Computed values

Y2Te3 [C2/m] by r2SCAN+rVV10 => 46 component of the elastic stiffness tensor in Voigt notation 5.6 GPa
La2Rh4AsP3 [P-4m2] by r2SCAN meta-GGA => 11 component of the elastic stiffness tensor in Voigt notation 207 GPa, 12 component of the elastic stiffness tensor in Voigt notation 89.8 GPa, 13 component of the elastic stiffness tensor in Voigt notation 131 GPa, 33 component of the elastic stiffness tensor in Voigt notation 239 GPa, 44 component of the elastic stiffness tensor in Voigt notation 81.8 GPa, 66 component of the elastic stiffness tensor in Voigt notation 43.0 GPa
TaNbNi2B2 [Amm2] by r2SCAN meta-GGA => 11 component of the elastic stiffness tensor in Voigt notation 460 GPa, 12 component of the elastic stiffness tensor in Voigt notation 208 GPa, 13 component of the elastic stiffness tensor in Voigt notation 134 GPa, 22 component of the elastic stiffness tensor in Voigt notation 405 GPa, 23 component of the elastic stiffness tensor in Voigt notation 166 GPa, 33 component of the elastic stiffness tensor in Voigt notation 493 GPa
Ca2LaIr [Cmcm] by r2SCAN+rVV10 => 44 component of the elastic stiffness tensor in Voigt notation 12.8 GPa, 55 component of the elastic stiffness tensor in Voigt notation 20.6 GPa, 66 component of the elastic stiffness tensor in Voigt notation 18.3 GPa
(NH4)2MgF4 [P2_1/c] by r2SCAN+rVV10 => 44 component of the elastic stiffness tensor in Voigt notation 28.6 GPa, 55 component of the elastic stiffness tensor in Voigt notation 27.8 GPa, 66 component of the elastic stiffness tensor in Voigt notation 13.8 GPa, 15 component of the elastic stiffness tensor in Voigt notation 17.4 GPa, 25 component of the elastic stiffness tensor in Voigt notation 4.4 GPa, 35 component of the elastic stiffness tensor in Voigt notation -1.3 GPa
Y2CuO4 [Cmce] by r2SCAN meta-GGA (remark: elastically unstable) => 44 component of the elastic stiffness tensor in Voigt notation 45.1 GPa, 55 component of the elastic stiffness tensor in Voigt notation 18.0 GPa, 66 component of the elastic stiffness tensor in Voigt notation -9.9 GPa
ZrIrSn [P-62c] by r2SCAN meta-GGA => 11 component of the elastic stiffness tensor in Voigt notation 286 GPa, 12 component of the elastic stiffness tensor in Voigt notation 135 GPa, 13 component of the elastic stiffness tensor in Voigt notation 118 GPa, 33 component of the elastic stiffness tensor in Voigt notation 223 GPa, 44 component of the elastic stiffness tensor in Voigt notation 86.8 GPa
monoclinic Cu2SiS3 by r2SCAN meta-GGA => 46 component of the elastic stiffness tensor in Voigt notation -1.8 GPa
ordered W0.5Mo0.5 [Imma] by r2SCAN meta-GGA => 44 component of the elastic stiffness tensor in Voigt notation 173 GPa, 55 component of the elastic stiffness tensor in Voigt notation 128 GPa, 66 component of the elastic stiffness tensor in Voigt notation 129 GPa
GeAs4Se8 [F-43m] by r2SCAN+rVV10 and r2SCAN => 11 component of the elastic stiffness tensor in Voigt notation 43.3 GPa, 12 component of the elastic stiffness tensor in Voigt notation 38.6 GPa, 44 component of the elastic stiffness tensor in Voigt notation 11.2 GPa
CrB-type ThIr by r2SCAN meta-GGA => 11 component of the elastic stiffness tensor in Voigt notation 222 GPa, 12 component of the elastic stiffness tensor in Voigt notation 91.0 GPa, 13 component of the elastic stiffness tensor in Voigt notation 144 GPa, 22 component of the elastic stiffness tensor in Voigt notation 163 GPa, 23 component of the elastic stiffness tensor in Voigt notation 115 GPa, 33 component of the elastic stiffness tensor in Voigt notation 204 GPa
LaAgSnTe3 [P2_1/m] by r2SCAN+rVV10 => 11 component of the elastic stiffness tensor in Voigt notation 54.0 GPa, 12 component of the elastic stiffness tensor in Voigt notation 30.4 GPa, 13 component of the elastic stiffness tensor in Voigt notation 26.3 GPa, 22 component of the elastic stiffness tensor in Voigt notation 82.4 GPa, 23 component of the elastic stiffness tensor in Voigt notation 23.7 GPa, 33 component of the elastic stiffness tensor in Voigt notation 75.0 GPa
Sr2LaNbN4 [Pmn21] by r2SCAN meta-GGA => 11 component of the elastic stiffness tensor in Voigt notation 123 GPa, 12 component of the elastic stiffness tensor in Voigt notation 87.2 GPa, 13 component of the elastic stiffness tensor in Voigt notation 65.1 GPa, 22 component of the elastic stiffness tensor in Voigt notation 138 GPa, 23 component of the elastic stiffness tensor in Voigt notation 77.2 GPa, 33 component of the elastic stiffness tensor in Voigt notation 80.8 GPa
Hf2TaFe3 [P4/mmm] by r2SCAN meta-GGA => 11 component of the elastic stiffness tensor in Voigt notation 331 GPa, 12 component of the elastic stiffness tensor in Voigt notation 96.1 GPa, 13 component of the elastic stiffness tensor in Voigt notation 104 GPa, 33 component of the elastic stiffness tensor in Voigt notation 309 GPa, 44 component of the elastic stiffness tensor in Voigt notation 62.5 GPa, 66 component of the elastic stiffness tensor in Voigt notation 65.4 GPa
C22H28K2O14 [P-1] by r2SCAN+rVV10 => 45 component of the elastic stiffness tensor in Voigt notation -2.9 GPa, 46 component of the elastic stiffness tensor in Voigt notation 3.7 GPa, 56 component of the elastic stiffness tensor in Voigt notation -0.8 GPa
Mn2Ti3Sn(PO4)6 [R3] by r2SCAN+U => 11 component of the elastic stiffness tensor in Voigt notation 235 GPa, 12 component of the elastic stiffness tensor in Voigt notation 111 GPa, 13 component of the elastic stiffness tensor in Voigt notation 93.3 GPa, 33 component of the elastic stiffness tensor in Voigt notation 189 GPa, 44 component of the elastic stiffness tensor in Voigt notation 52.5 GPa, 14 component of the elastic stiffness tensor in Voigt notation -3.2 GPa
Sc3Ni2CuAl3 [P-62m] by r2SCAN meta-GGA => 11 component of the elastic stiffness tensor in Voigt notation 191 GPa, 12 component of the elastic stiffness tensor in Voigt notation 62.0 GPa, 13 component of the elastic stiffness tensor in Voigt notation 97.1 GPa, 33 component of the elastic stiffness tensor in Voigt notation 133 GPa, 44 component of the elastic stiffness tensor in Voigt notation 85.0 GPa
Ti2Ni2Sb [P4/mbm] by r2SCAN meta-GGA => 11 component of the elastic stiffness tensor in Voigt notation 255 GPa, 12 component of the elastic stiffness tensor in Voigt notation 111 GPa, 13 component of the elastic stiffness tensor in Voigt notation 126 GPa, 33 component of the elastic stiffness tensor in Voigt notation 168 GPa, 44 component of the elastic stiffness tensor in Voigt notation 72.7 GPa, 66 component of the elastic stiffness tensor in Voigt notation 62.6 GPa
LaCuGa6 [P4/mmm] by r2SCAN meta-GGA => 11 component of the elastic stiffness tensor in Voigt notation 123 GPa, 12 component of the elastic stiffness tensor in Voigt notation 62.7 GPa, 13 component of the elastic stiffness tensor in Voigt notation 53.4 GPa, 33 component of the elastic stiffness tensor in Voigt notation 170 GPa, 44 component of the elastic stiffness tensor in Voigt notation 54.3 GPa, 66 component of the elastic stiffness tensor in Voigt notation 44.6 GPa
Y3RhGe3 [C2/m] by r2SCAN meta-GGA => 46 component of the elastic stiffness tensor in Voigt notation 0.4 GPa
Ba2ScSbO6 [Fm-3m] by r2SCAN meta-GGA => 11 component of the elastic stiffness tensor in Voigt notation 281 GPa, 12 component of the elastic stiffness tensor in Voigt notation 90.7 GPa, 44 component of the elastic stiffness tensor in Voigt notation 105 GPa
ordered BaTe0.2Se0.8 [Immm] by r2SCAN+rVV10 => 44 component of the elastic stiffness tensor in Voigt notation 14.8 GPa, 55 component of the elastic stiffness tensor in Voigt notation 39.3 GPa, 66 component of the elastic stiffness tensor in Voigt notation 15.0 GPa
DyCrO4 [I4122] by r2SCAN+U and HSE06 => 11 component of the elastic stiffness tensor in Voigt notation 243 GPa, 12 component of the elastic stiffness tensor in Voigt notation 63.8 GPa, 13 component of the elastic stiffness tensor in Voigt notation 93.6 GPa, 33 component of the elastic stiffness tensor in Voigt notation 330 GPa, 44 component of the elastic stiffness tensor in Voigt notation 51.6 GPa, 66 component of the elastic stiffness tensor in Voigt notation 17.2 GPa
Lu3BiO3 [C2/m] by r2SCAN meta-GGA => 44 component of the elastic stiffness tensor in Voigt notation 43.7 GPa, 55 component of the elastic stiffness tensor in Voigt notation 52.4 GPa, 66 component of the elastic stiffness tensor in Voigt notation 56.2 GPa, 15 component of the elastic stiffness tensor in Voigt notation 10.7 GPa, 25 component of the elastic stiffness tensor in Voigt notation 6.6 GPa, 35 component of the elastic stiffness tensor in Voigt notation -14.3 GPa